r2SCAN run on Fr2MgH4 (space group #139) finished: energy above hull = 15 meV/atom, density = 5.46 g/cm³, formation energy with spin-orbit coupling = -0.276 eV/atom
r²SCAN+rVV10 run on AgPb2BrCl4 (space group #12) finished: energy above hull = 26 meV/atom, cohesive energy = 3.19 eV/atom, density = 6.07 g/cm³, formation energy with spin-orbit coupling = -1.102 eV/atom
r²SCAN+rVV10 run on C16H11N2OP (space group #2) finished: energy above hull = 241 meV/atom, cohesive energy = 5.36 eV/atom, density = 1.50 g/cm³
r2SCAN run on Ga2Si2O7 (space group #12) finished: energy above hull = 60 meV/atom, cohesive energy = 5.71 eV/atom, density = 4.47 g/cm³
r²SCAN+rVV10 run on Sr3Se2I2 (space group C2/m) finished: energy above hull = 61 meV/atom, cohesive energy = 4.16 eV/atom, density = 4.25 g/cm³, formation energy with spin-orbit coupling = -2.128 eV/atom
r²SCAN+U+rVV10 run on KCaCo2Cl8 (space group #2) finished: energy above hull = 98 meV/atom, density = 2.56 g/cm³
r2SCAN run on KPdRhF6 (space group #74) finished: energy above hull = 29 meV/atom, cohesive energy = 3.70 eV/atom, density = 4.17 g/cm³
r²SCAN+U run on BaWF6 (space group #12) finished: energy above hull = 0.0 meV/atom, density = 5.98 g/cm³
r²SCAN+U run on ZnCoCm2O6 (space group #148) (remark: One compound that might be among its lowest competing phases, Co3Cm4O10 (structure by analogy, space group P2_1/c, with 68 atoms in its primitive cell), went uncalculated, so the energy above the hull may be too low) finished: energy above hull = 78 meV/atom
r²SCAN+U run on GaV2O5 (space group #15) finished: energy above hull = 112 meV/atom, density = 4.40 g/cm³
r2SCAN run on Cs2TeF6 (space group #164) finished: energy above hull = 36 meV/atom, cohesive energy = 3.62 eV/atom, density = 4.64 g/cm³, formation energy with spin-orbit coupling = -2.617 eV/atom
r2SCAN run on Y4Ti3GeO14 (space group R-3m) finished: energy above hull = 6 meV/atom, cohesive energy = 6.82 eV/atom, density = 5.20 g/cm³
r²SCAN+rVV10 run on Cs3CdGe2Br9 (space group #164) finished: energy above hull = 16 meV/atom, cohesive energy = 2.98 eV/atom, density = 4.57 g/cm³
r²SCAN+U run on FeSn(BO3)2 (space group P-1) finished: energy above hull = 0.0 meV/atom, density = 4.92 g/cm³, formation energy with spin-orbit coupling = -2.258 eV/atom
r²SCAN+rVV10 run on C26H34I2N6Ni (space group P-1) finished: energy above hull = 194 meV/atom, cohesive energy = 4.63 eV/atom, density = 1.80 g/cm³, formation energy with spin-orbit coupling = -0.042 eV/atom
r2SCAN run on CaAsF5 (space group #14) finished: energy above hull = 95 meV/atom, cohesive energy = 4.36 eV/atom, density = 3.48 g/cm³
r²SCAN+U run on Gd2Ni2O5 (space group #123) finished: energy above hull = 276 meV/atom, density = 8.18 g/cm³
r2SCAN run on Li3Tb2HoSe6 (space group #12) (remark: 4f levels left out) finished: energy above hull = 0.0 meV/atom, density = 5.84 g/cm³
r²SCAN+rVV10 run on C13H13NO4 (space group C2) finished: energy above hull = 303 meV/atom, cohesive energy = 4.92 eV/atom, density = 1.39 g/cm³
r2SCAN run on SrAg2P4O12 (space group #125) finished: energy above hull = 0.0 meV/atom, cohesive energy = 5.10 eV/atom, density = 4.08 g/cm³
r²SCAN+rVV10 run on Li2Ca(CO3)2 (space group #148) finished: energy above hull = 40 meV/atom, cohesive energy = 5.66 eV/atom, density = 2.53 g/cm³
r²SCAN+rVV10 run on C15H16ClCuN3O2 (space group #2) finished: energy above hull = 223 meV/atom, cohesive energy = 4.85 eV/atom, density = 1.71 g/cm³
r2SCAN run on Y(IO3)3 (space group #14) finished: energy above hull = 0.0 meV/atom, cohesive energy = 3.63 eV/atom, density = 5.10 g/cm³, formation energy with spin-orbit coupling = -1.038 eV/atom [observed: Y(IO3)3 (phase not stated): density 5.26 g/cm³ (calculated X-ray density)]
r2SCAN run on RbAgCuF6 (space group #5) finished: energy above hull = 44 meV/atom, cohesive energy = 3.30 eV/atom, density = 3.90 g/cm³